Task: estimate the r2SCAN+U result for BaCo(SO4)2 (space group P-1) (temp. 300 K).
Answer: median group velocity of heat-carrying phonons 2.1 km s⁻¹

Q: What does r²SCAN give for Ca2IrPt3Sn4 (space group P-4m2)?
A: The 450 nm reflectance is 40 %, the 550 nm reflectance is 61 %, the 633 nm reflectance is 63 % and the 650 nm reflectance is 63 %.

Task: estimate the HSE result for SrCuO2I (space group Cmcm).
Answer: calculated direct band gap 0.96 eV, calculated band gap with SOC 0.86 eV and calculated direct gap Eg,dir with spin-orbit coupling included 0.91 eV

Q: What does r²SCAN give for SrNi3Ir2 intermetallic (space group Cmcm)?
A: The 3d orbital population per Ni atom (occupied states) is 8.8, the centre of gravity of the occupied Ni 3d states with respect to the Fermi energy is -1.91 eV, the 5d orbital population per Ir atom (occupied states) is 8.1 and the centre of gravity of the occupied Ir 5d states with respect to the Fermi energy is -3.39 eV.

Task: estimate the r²SCAN result for SrCuSn2 intermetallic (space group Cmcm).
Answer: elastic stiffness C44 40.3 GPa, elastic stiffness C55 33.7 GPa and elastic stiffness C66 25.6 GPa

Q: What does CAM-B3LYP give for Rb2LiAgBr2Cl2 (space group Pmm2)?
A: The onset of the high-absorption region (α ≥ 10/μm) is 8.034 eV, the R(589 nm) is 5.510 %, the refractive index at 589 nm is 1.613, the Im(ñ) at 589 nm is 0.000, the refractive index at 193 nm is 1.771 and the Im(ñ) at 193 nm is 0.000.

Q: What does r2SCAN+rVV10 shifted to the HSE06 gap give for In4IBr3 (space group Cmmm)?
A: The calculated E_onset − Eg is 0.20 eV, the direct absorption onset at α = 10 μm⁻¹ is 2.62 eV, the direct contribution to the absorption coefficient at 589 nm is 4.9 per μm and the theoretical maximum power conversion efficiency of a 0.5 μm thick solar cell from direct absorption is 26.9 %.

Task: estimate the rVV10 result for InGa2TeSSe (space group Cm).
Answer: average electron effective mass 0.18 m_e